With DFT (r2SCAN), we obtain for Ti5Ni2Ge (space group I4/mcm) a unit cell volume of 482.9 Å³ and a number of atoms in the cell of 32.
Calculations on KSrScCl6 (space group P-31c) with r2SCAN+rVV10 yield a cell volume V (Z = 2) of 541.4 Å³.
Calculations on KAgTe (space group P63/mmc) with r2SCAN+rVV10 yield a unit cell volume of 184.1 Å³, a number of formula units Z of 2 and a volume per atom of 30.68 Å³.
With HSE12s+SOC, we obtain for h-WO3 (space group P6/mmm) a volume of the conventional unit cell of 174.6 Å³, a number of atoms in the cell of 12 and a volume per atom of 14.55 Å³.
Calculations on TbY2Au2As4 (space group C2/m) with DFT (r2SCAN) yield a volume of the conventional unit cell (18 atoms) of 413.5 Å³.
Calculations on LaPdIn2Si (space group Imm2) with PET-OMat-S (machine-learned potential) yield a unit cell volume (Z = 2) of 225.7 Å³ and a volume per atom of 22.57 Å³.
Calculations on Hf3Se4Te2 (space group P-3m1) with rev-vdW-DF2 yield a unit cell volume of 244.8 Å³, a number of formula units Z of 1 and a volume per atom of 27.20 Å³.
With DFT (r2SCAN), we obtain for Co2MgAl (space group I4/mmm) a unit cell volume (Z = 2) of 96.92 Å³.